Simulation summary

According to r²SCAN, a film of NbIr on β-Ga2O3(010) has an interfacial energy per unit area (γ_int) of 0.37 J m⁻².
At the r²SCAN level, HfSi on ZnS(001) shows an interfacial energy per unit area (γ_int) of -0.22 J m⁻².
According to r²SCAN, AuIn2 on c-BN(110) has an interfacial energy per unit area (γ_int) of 3.50 J m⁻².
According to r²SCAN, a film of YGa on AlGaN2(10-10) has an interfacial energy per unit area (γ_int) of 0.54 J m⁻².
According to r²SCAN, PtSn on InGaP2(110) has an interfacial energy per unit area (γ_int) of 0.45 J m⁻².
According to r²SCAN, a film of Ta on H-terminated diamond(111) has an interfacial energy per unit area (γ_int) of 1.56 J m⁻².
According to r²SCAN, Lu on AlGaAs2(001) has an interfacial energy per unit area (γ_int) of -2.49 J m⁻².
At the r²SCAN level, Ni2Si on Si(110), with segregated Se shows an interfacial energy per unit area (γ_int) of 1.02 J m⁻².
At the r²SCAN level, a film of Ti3AlC2 on SiGe(001) shows an interfacial energy per unit area (γ_int) of -0.66 J m⁻².
According to r²SCAN, a film of NbO on ZnTe(001) has an interfacial energy per unit area (γ_int) of -0.46 J m⁻².
According to r²SCAN, a film of PdSi on SiGe(001) has an interfacial energy per unit area (γ_int) of 1.07 J m⁻².
At the r²SCAN level, a film of TaSi2 on Si(110), with Se segregation shows an interfacial energy per unit area (γ_int) of 1.42 J m⁻².